Simulation summary

MgYRh2Ge2 (space group P-3m1) / MACE-MPA-0 (machine-learned potential) / E_f: -0.8 eV/atom
monoclinic V2P5O16 (space group P2/c) / r2SCAN+U (remark: has imaginary modes; may be too low, without LO-TO splitting) / largest phonon frequency in the Brillouin zone: 1201 cm^-1
SrIn2Si2O8 (space group P21/c) / r2SCAN / strontium electric field gradient (Vzz): 4.99 ×10²¹ V/m² / electric field gradient asymmetry η at the strontium nucleus: 0.75 / size of the Sr NMR quadrupolar coupling CQ: 36.8 MHz / highest NQR transition frequency for Sr: 5.84 MHz
orthorhombic PaNH2 (space group Pmmn) / r2SCAN shifted to the HSE06 gap / calculated excess of the optical onset over the energy gap: 0.22 eV / direct absorption edge (α = 10 μm⁻¹): 1.66 eV / linear absorption coefficient (direct transitions, 589 nm): 14 per μm / maximum theoretical PV efficiency for a 0.5-micrometer-thick absorber (direct absorption only): 24.0 %
YNi3Cu2 (space group P6/mmm) / r2SCAN / real dielectric function ε1(633 nm): -10 / ε″(633 nm): 19
orthorhombic strontium hafnium oxide (space group Cmcm), hole-type charge carriers / r2SCAN + SOC / Seebeck coefficient α for a doping density of 1e+18/cm³ at 600 K: 822 μV/K / Seebeck coefficient α for a doping density of 1e+19/cm³ at 600 K: 624 μV/K / Seebeck coefficient α for a doping density of 1e+20/cm³ at 600 K: 427 μV/K / Seebeck coefficient α for a doping density of 1e+21/cm³ at 600 K: 238 μV/K
NbVO5 (space group Ama2), +2.4% biaxial strain in the (001) plane / mBEEF / calculated lowest direct bandgap: 2.397 eV
amorphous As–Se (27 at.% As and 73 at.% Se) / r2SCAN+rVV10 (remark: a learned potential made the glass) / density ρ: 4.37 g/cm^3
orthorhombic Cr6YGe6 (space group Amm2), neutral missing germanium atom, site 4e at 0.5 0.16 0.51, Ge-rich / r2SCAN / defect formation energy: 1.9 eV
O3-type sodium titanium disulfide / r2SCAN / Ti 3d projected DOS at the Fermi level (states/eV per Ti atom): 0.86 / S 3p projected DOS at the Fermi level (states/eV per S atom): 0.080
MnIn2IO8 (space group Cmmm) / r2SCAN / 3d orbital population per Mn atom (occupied states): 4.9 / barycentre of the filled part of the Mn 3d band referenced to the valence band edge Ev: -2.71 eV / 5s orbital population per In atom (occupied states): 0.5 / barycentre of the filled part of the In 5s band referenced to the valence band edge Ev: -6.01 eV / 5p orbital population per In atom (occupied states): 0.7 / barycentre of the filled part of the In 5p band referenced to the valence band edge Ev: -4.47 eV
chalcopyrite zinc tin diarsenide / HSE06 / calculated maximum gap around the Fermi energy: 0.692 eV / calculated gap between the highest occupied and lowest unoccupied levels: 0.692 eV [measured: band gap = 0.73 eV]
Ca2Cu4InSn3 (space group P-4m2), 119Sn Mössbauer spectrum / r2SCAN / average Mössbauer isomer shift (IS) referenced to CaSnO3 or SnO2: 1.81 mm/s
Mg3RhCu2 (space group P-3m1) / r2SCAN / average Bader volume of Mg: 5.6 Å³ / average Bader volume of Rh: 28.6 Å³ / average Bader volume of Cu: 22.3 Å³
Pt5Ge (space group C2/m) / r2SCAN / ωp: 4.09 eV / RMS Fermi velocity: 3.89 ×10⁵ m/s / resistivity–mean free path product (ρλ): 12.5 ×10⁻¹⁶ Ω m² / lowest plasma frequency ωp: 3.80 eV / largest principal value of ωp: 4.26 eV / figure of merit ρλ along the optimal transport axis: 11.8 ×10⁻¹⁶ Ω m²
orthorhombic MgK2I4 (space group Cmmm) / optB88-vdW / hole effective mass mh* harmonically averaged over directions: 0.890 m0
monoclinic iridium(V) fluoride (space group C2/c) / r2SCAN+rVV10 shifted to the HSE06 gap / refractive index n at 39° from [100] (λ = 589 nm): 1.80 / index of refraction for b-polarized light (589 nm): 1.92 / refractive index n for 589 nm light polarised at 17° to the c axis: 2.27
cubic platinum dinitride (space group Pa-3), oxygen replacing nitrogen / r2SCAN with HSE06 band edges / FWHM at room temperature of the luminescence from hole capture by a centre of charge 0: 0.56 eV
Rh2NbAl (space group P4/mmm) / r2SCAN / E_f: -0.8 eV/atom
hexagonal InGeSb (space group P63mc) / LDA / DOS within ~0.2 eV of EF: 0.416 states/eV per atom
monoclinic BiAsO3 (space group P21/c), at 300 K / r2SCAN+rVV10 / wavenumber below which vibrational modes carry 50% of the heat current: 42 cm^-1 / wavenumber below which vibrational modes carry 90% of the heat current: 178 cm^-1
KGeON (space group Pca21) / r2SCAN shifted to the HSE06 gap / refractive index na at 589 nm: 1.84 / index of refraction for b-polarized light (589 nm): 1.84 / refractive index at 589 nm for light polarized along c: 1.86
triclinic C10H6Cl4GaNSe2 (space group P-1) / r2SCAN+rVV10 shifted to the HSE06 gap / refractive index n at 32° from [100] (λ = 589 nm): 1.75 / refractive index n for 589 nm light polarised at 25° to the c axis: 2.34 / RI at 589 nm (vibration direction 31° from b): 3.18
tetragonal aluminium nitride (space group P42/mnm) / GW (G₀W₀@r2SCAN) / calculated band gap Eg: 6.0 eV [measured: AlN (wurtzite, P63mc): band gap = 6.2 eV (300 K, direct)]